DFT results

r²SCAN predicts that monoclinic ordered Zr0.5Ti2.5N2 (C2/m) has an elastic tensor component C44 of 133 GPa, an elastic tensor component C55 of 84.8 GPa, an elastic tensor component C66 of 129 GPa, an elastic tensor component C15 of -14.5 GPa, an elastic tensor component C25 of -8.8 GPa and an elastic tensor component C35 of 13.7 GPa.

r²SCAN gives tetragonal V8Ga (I4/mmm) an elastic tensor component C11 of 200 GPa, an elastic tensor component C12 of 130 GPa, an elastic tensor component C13 of 116 GPa, an elastic tensor component C33 of 254 GPa, an elastic tensor component C44 of 56.2 GPa and an elastic tensor component C66 of 45.1 GPa.

r²SCAN predicts that Ca4NF5 (Immm) has an elastic tensor component C11 of 155 GPa, an elastic tensor component C12 of 36.2 GPa, an elastic tensor component C13 of 47.0 GPa, an elastic tensor component C22 of 127 GPa, an elastic tensor component C23 of 33.3 GPa and an elastic tensor component C33 of 142 GPa.

r²SCAN gives orthorhombic Sc3Zr2Cu3 (Immm) an elastic tensor component C44 of 30.2 GPa, an elastic tensor component C55 of 46.6 GPa and an elastic tensor component C66 of 45.1 GPa.

r²SCAN gives cubic Sc2ZnGa (Fm-3m) an elastic tensor component C11 of 119 GPa, an elastic tensor component C12 of 67.5 GPa and an elastic tensor component C44 of 84.2 GPa.

r²SCAN gives monoclinic BiSnF5 (Cm) an elastic tensor component C11 of 58.7 GPa, an elastic tensor component C12 of 17.7 GPa, an elastic tensor component C13 of 5.8 GPa, an elastic tensor component C22 of 72.8 GPa, an elastic tensor component C23 of 10.3 GPa and an elastic tensor component C33 of 52.5 GPa.

r2SCAN+rVV10 predicts that monoclinic PtIr2Te6 (C2/m) has an elastic tensor component C46 of 5.9 GPa.

r²SCAN gives triclinic Sr3RuO6 (P1) an elastic tensor component C11 of 161 GPa, an elastic tensor component C12 of 73.8 GPa, an elastic tensor component C13 of 68.1 GPa, an elastic tensor component C22 of 169 GPa, an elastic tensor component C23 of 68.8 GPa and an elastic tensor component C33 of 173 GPa.

r2SCAN+U predicts that rhombohedral ScGaCr2O6 (R3) has an elastic tensor component C11 of 374 GPa, an elastic tensor component C12 of 172 GPa, an elastic tensor component C13 of 149 GPa, an elastic tensor component C33 of 315 GPa, an elastic tensor component C44 of 117 GPa and an elastic tensor component C14 of -3.1 GPa.

r²SCAN predicts that monoclinic Sr2PtZn (P21/m) has an elastic tensor component C11 of 55.1 GPa, an elastic tensor component C12 of 27.9 GPa, an elastic tensor component C13 of 22.2 GPa, an elastic tensor component C22 of 71.2 GPa, an elastic tensor component C23 of 27.1 GPa and an elastic tensor component C33 of 61.5 GPa.

r²SCAN predicts that rhombohedral Ba8Sr6Pt (R-3) has an elastic tensor component C15 of 3.0 GPa.

r2SCAN+rVV10 predicts that tetragonal Cs3P7 (P41) has an elastic tensor component C11 of 21.5 GPa, an elastic tensor component C12 of 9.4 GPa, an elastic tensor component C13 of 8.9 GPa, an elastic tensor component C33 of 29.8 GPa, an elastic tensor component C44 of 4.7 GPa and an elastic tensor component C66 of 5.0 GPa.

r²SCAN predicts that monoclinic Ni2Au3Zn4 (C2/m) has an elastic tensor component C44 of 69.6 GPa, an elastic tensor component C55 of 33.4 GPa, an elastic tensor component C66 of 58.7 GPa, an elastic tensor component C15 of 11.2 GPa, an elastic tensor component C25 of 0.9 GPa and an elastic tensor component C35 of -6.1 GPa.

r²SCAN predicts that orthorhombic CaMg3Ag (Cmmm) has an elastic tensor component C44 of 32.9 GPa, an elastic tensor component C55 of 39.4 GPa and an elastic tensor component C66 of 13.6 GPa.

r2SCAN+rVV10 and r2SCAN predicts that orthorhombic Sr2ZnAs2 (Cmc21) has an elastic tensor component C11 of 108 GPa, an elastic tensor component C12 of 32.3 GPa, an elastic tensor component C13 of 29.9 GPa, an elastic tensor component C22 of 73.6 GPa, an elastic tensor component C23 of 36.2 GPa and an elastic tensor component C33 of 63.2 GPa.

r²SCAN gives Sr2PtGe3 (Pmm2) an elastic tensor component C11 of 113 GPa, an elastic tensor component C12 of 24.6 GPa, an elastic tensor component C13 of 73.3 GPa, an elastic tensor component C22 of 90.0 GPa, an elastic tensor component C23 of 17.9 GPa and an elastic tensor component C33 of 144 GPa.

r²SCAN predicts that hexagonal CsNdO2 (P63/mmc) has an elastic tensor component C11 of 168 GPa, an elastic tensor component C12 of 54.9 GPa, an elastic tensor component C13 of 32.4 GPa, an elastic tensor component C33 of 125 GPa and an elastic tensor component C44 of 19.2 GPa.

r²SCAN predicts that Ti2S3 (Cc) has an elastic tensor component C46 of 0.4 GPa.

r2SCAN+rVV10 predicts that rhombohedral Tl3ZrSb3S8 (R-3m) has an elastic tensor component C11 of 95.1 GPa, an elastic tensor component C12 of 24.9 GPa, an elastic tensor component C13 of 26.2 GPa, an elastic tensor component C33 of 62.0 GPa, an elastic tensor component C44 of 24.8 GPa and an elastic tensor component C14 of -11.4 GPa.

r²SCAN predicts that monoclinic W2Ni8Pt (C2/m) has an elastic tensor component C44 of 150 GPa, an elastic tensor component C55 of 72.0 GPa, an elastic tensor component C66 of 141 GPa, an elastic tensor component C15 of -27.5 GPa, an elastic tensor component C25 of -3.2 GPa and an elastic tensor component C35 of 49.3 GPa.

r²SCAN gives monoclinic TlIn3S5 (C2/m) an elastic tensor component C11 of 49.1 GPa, an elastic tensor component C12 of 16.3 GPa, an elastic tensor component C13 of 29.6 GPa, an elastic tensor component C22 of 89.1 GPa, an elastic tensor component C23 of 31.1 GPa and an elastic tensor component C33 of 69.4 GPa.

r²SCAN gives hexagonal NbPtAl (P63/mmc) an elastic tensor component C11 of 326 GPa, an elastic tensor component C12 of 160 GPa, an elastic tensor component C13 of 142 GPa, an elastic tensor component C33 of 259 GPa and an elastic tensor component C44 of 36.1 GPa.

r2SCAN+U gives K2Ni(NO3)4 (Cc) an elastic tensor component C46 of 0.1 GPa.

r²SCAN gives hexagonal NdNiP (P63/mmc) an elastic tensor component C11 of 214 GPa, an elastic tensor component C12 of 90.2 GPa, an elastic tensor component C13 of 88.7 GPa, an elastic tensor component C33 of 153 GPa and an elastic tensor component C44 of 64.4 GPa.

r²SCAN gives hexagonal Zr3CuAl3Ge2 (P-62m) an elastic tensor component C11 of 210 GPa, an elastic tensor component C12 of 96.4 GPa, an elastic tensor component C13 of 83.7 GPa, an elastic tensor component C33 of 217 GPa and an elastic tensor component C44 of 100 GPa.

r²SCAN predicts that tetragonal Pd3Pt5 (P4/mmm) has an elastic tensor component C11 of 349 GPa, an elastic tensor component C12 of 160 GPa, an elastic tensor component C13 of 199 GPa, an elastic tensor component C33 of 279 GPa, an elastic tensor component C44 of 75.0 GPa and an elastic tensor component C66 of 40.2 GPa.

r2SCAN+rVV10 predicts that monoclinic Ba(C2H2O4)(C2O4)·2H2O (C2/c) has an elastic tensor component C46 of -3.4 GPa.

r²SCAN gives monoclinic AgScV2O7 (C2) an elastic tensor component C46 of 12.8 GPa.

r²SCAN gives tetragonal ordered Hf0.5Zr0.5FeIrAl (P-4m2) an elastic tensor component C11 of 376 GPa, an elastic tensor component C12 of 123 GPa, an elastic tensor component C13 of 133 GPa, an elastic tensor component C33 of 366 GPa, an elastic tensor component C44 of 126 GPa and an elastic tensor component C66 of 117 GPa.